Calculated properties

crystal & symmetry & system & method & remark & result & experimental value \\
\hline
Be2C3W2 & P63/mmc & temperature: 300 & Boltzmann equation in PET-MAD, on a structure that the potential relaxed and DFT didn't & without scattering by electrons; metallic, and in good metals electrons carry most of the heat; the lattice part leaves out scattering by electrons, so may be too high & lattice thermal conductivity along b at 300 K by the Boltzmann equation in a learned potential 86.32 W/(m K); lattice thermal conductivity along c at 300 K by the Boltzmann equation in a learned potential 28.76 W/(m K) & - \\
GaP (gallium monophosphide) & - & S-on-P substitution next to a Zn-on-Ga substitution & HSE06 & - & binding energy (positive if they attract) (S_P(+1) + Zn_Ga(-1) → S_P–Zn_Ga(0)) 0.63 eV & - \\
GaSc2Zn & Fm-3m & - & r²SCAN & - & volume 18.5 Å³/atom & - \\
delafossite silver indium oxide & - & (01-12) facet, outermost layer O, subsurface AgIn & r²SCAN & - & filled surface states above valence top 0.14 eV; tensile surface stress averaged over directions 0.9 N/m & - \\
PdSiTe3 & C2/m & - & r2SCAN+rVV10 & - & hole mass (at 16° from [101]) 0.46 m_e; hole mass (along b) 2.0 m_e; hole mass (at 10° from [10−1]) 2.1 m_e & - \\
MgInCrS4 & Imma & - & r2SCAN + spin-orbit coupling & - & magnetic anisotropy constant 0.023 MJ/m³; magnetic anisotropy energy 0.021 meV per magnetic atom & - \\
N12P6SZn4 & I-43m & conduction-band electrons & HSE06 + spin-orbit coupling & - & highest power factor over relaxation time (300 K) 7.6 ×10¹⁰ W/(m K² s); highest power factor over relaxation time (600 K) 24 ×10¹⁰ W/(m K² s); highest power factor over relaxation time (900 K) 40 ×10¹⁰ W/(m K² s) & - \\
Y2Ru5SnB2 & P4/mbm & - & r²SCAN & - & mean Bader charge (Y) 1.64 e; mean Bader charge (Ru) -0.56 e; mean Bader charge (Sn) 0.24 e; mean Bader charge (B) -0.37 e & - \\
SrMgSn(PO4)2 & P-1 & - & r²SCAN & - & bulk modulus 35 GPa & - \\
NiRh4Sn3Sr2 & P-4m2 & - & r²SCAN & - & volume 21.0 Å³/atom & - \\
Sr2Mg & I4/mmm & - & r²SCAN & - & mean interband ε2 from 800 to 2500 nm 22 & - \\
manganese in ruthenium & - & - & r²SCAN & - & slope of the stacking-fault energy -16.922 mJ/m² per at.%; stacking-fault energy of the pure metal 702.062 mJ/m²; volume added per dissolved atom -0.352 Å³ & - \\
gahnite (zinc aluminate) & - & - & HSE06 & - & computed least direct gap 5.99 eV; density 4.62 g/cm³; energy above competing phases -70 meV/atom & density 4.6 g/cm³ (gahnite, single crystal) \\
Mo4Nb3W & P4/mmm & - & r²SCAN & - & unscreened plasma energy of free electrons 7.89 eV; lowest plasmon 11.02 eV; plasmonic quality −ε1/ε2 at 633 nm 0.15; sunlight absorbed by an opaque piece 33 %; daylight through a 10 nm film 19 %; width of hyperbolic range 0.00 eV & - \\
VO2 (vanadium(IV) oxide) & C2/c & temp. 300 K & r2SCAN+U & - & frequency below which heat is carried (50%) 96 cm-1; frequency below which heat is carried (90%) 242 cm-1 & - \\
CN5Zr6 & P-3m1 & lattice fixed to that of Ti6CN5 & mBEEF & - & density of states within about 0.4 eV of the Fermi level 0.235 states/eV per atom & - \\
Ba6As2SeS & P21/c & - & r2SCAN+rVV10 & - & field gradient Vzz (As) -5.18 ×10²¹ V/m²; field gradient's asymmetry (As) 0.95; quadrupole coupling size (As) 39.0 MHz; highest NQR line (As) 22.2 MHz; field gradient Vzz (Se) -2.85 ×10²¹ V/m²; field gradient's asymmetry (Se) 0.65 & - \\
Cu4MnPt15 & P4/mmm & - & r²SCAN & - & volume 14.5 Å³/atom & - \\
Rh2Ru & I4/mmm & (001) facet, 5.7 Å thick & HISS & - & computed band gap 0.00 eV & - \\
Hf2N2S & P-3m1 & N on S's site, in the growth that favours it most & r2SCAN with HSE06 band edges & - & formation energy with Fermi level in mid gap 2.29 eV & - \\
MnPd6Ti & P4/mmm & (100) facet, outermost layer TiMnPd2, subsurface 4 Pd & r²SCAN & - & work function 4.46 eV & - \\
O3PdSr & Pnma & - & HSE06 & - & computed least direct gap 1.28 eV; computed band gap with spin-orbit coupling 1.28 eV & - \\
BIr3 & R-3c & (01-18) facet & r²SCAN & - & surface energy 2.17 J/m2 & - \\
ZnCN2 & I-42d & Li on Zn's site & DD-RSH-CAM & further charges may be stable & transition level above valence band (+2/+1) 0.57 eV; transition level below conduction band (+2/+1) 5.72 eV; transition level above valence band (+1/0) 1.33 eV; transition level below conduction band (+1/0) 4.96 eV; transition level above valence band (0/-1) 1.50 eV; transition level below conduction band (0/-1) 4.79 eV & - \\